Computed values

crystal; space group; functional; remark; result
InI; P6₃/mmc; DFT-LDA; -; volume of the conventional unit cell (4 atoms) 148.9 Å³
ordered W₀.₀₆₂₅Mo₁.₉₃₇₅O₃; R3; r²SCAN+U; -; volume of the conventional unit cell (hexagonal axes, 240 atoms) 2890 Å³
AlTa; R3̄m; MACE-MPA-0 (machine-learned potential); -; volume of the conventional unit cell (hexagonal axes, 6 atoms) 103.0 Å³
In₂GeP₂; R3m; DFT (r2SCAN); -; "volume of the conventional unit cell (hexagonal axes) 759.9 Å³; number of atoms in the cell 30"
K₂BrI; P4/mmm; PET-OMAD-S+D3(BJ) (machine-learned potential); -; "volume of the conventional unit cell 126.4 Å³; number of formula units Z 1"
RhLaSi; P4/nmm; BLYP; -; "volume of the conventional unit cell 137.5 Å³; number of formula units Z 2; volume per atom 22.92 Å³"
CdMg₅Te₃Se₃; Pmm2; PET-OMat-S (machine-learned potential); -; "volume of the conventional unit cell (Z = 1) 291.0 Å³; volume per atom 24.25 Å³"
Au₃Li; I4/mmm; PBE+D3(BJ); -; volume of the conventional unit cell (8 atoms) 128.5 Å³
Y₃N₂; R3̄m; rVV10; -; "volume of the conventional unit cell (hexagonal axes) 281.4 Å³; number of atoms in the cell 15"
PbLi₂Cl₄; C2/m; rev-vdW-DF2; -; "volume of the conventional unit cell 358.8 Å³; number of atoms in the cell 14"
CoGe₄; P3₁21; SevenNet-0 (machine-learned potential); -; "volume of the conventional unit cell 247.6 Å³; number of atoms in the cell 15"
w-AlN; -; DFT (PBEsol); -; volume of the conventional unit cell (4 atoms) 41.84 Å³
Ag2HgPbSe2Te2; Fmm2; DFT (PBEsol); -; volume of the conventional unit cell (32 atoms) 985.7 Å³
HgGeSeTe; P4/mmm; DFT-LDA; -; "volume of the conventional unit cell 96.54 Å³; number of atoms in the cell 4"
CoAsO4; Cmcm; r²SCAN+U; -; "volume of the conventional unit cell 274.6 Å³; number of atoms in the cell 24; volume per atom 11.44 Å³"
FeCoPd6; P4/mmm; EAM (force field); -; volume of the conventional unit cell (8 atoms) 112.0 Å³
Ag2CdGeSe2S2; P1; DFT (r2SCAN); -; volume of the conventional unit cell (8 atoms) 197.2 Å³
Pb3SnTi2O9; P4/mmm; PBE+U; -; "volume of the conventional unit cell 197.1 Å³; number of formula units Z 1; volume per atom 13.14 Å³"
MnPdY; Pmma; DFT (r2SCAN); "not the ground state; doubtful"; "volume of the conventional unit cell 113.9 Å³; number of formula units Z 2"
Na₄K₂Ge₂O₇; P2₁; DFT (r2SCAN); -; volume of the conventional unit cell (60 atoms) 906.6 Å³
La2Ir3Ge5; Ibam; DFT (r2SCAN); -; "volume of the conventional unit cell 758.0 Å³; number of formula units Z 4"
Zn₂SiO₄; Fd3̄m; hybrid DFT (HSE06); -; "volume of the conventional unit cell (Z = 8) 542.0 Å³; volume per atom 9.678 Å³"
Be₄CdTe₅; I4̄m2; HSE06+D3; -; volume of the conventional unit cell (20 atoms) 468.6 Å³
Pd₃Si; Pnma; PET-OMATPES (a learned potential that was trained on r²SCAN), at its own relaxed structure and not DFT's; -; volume of the conventional unit cell (16 atoms) 233.6 Å³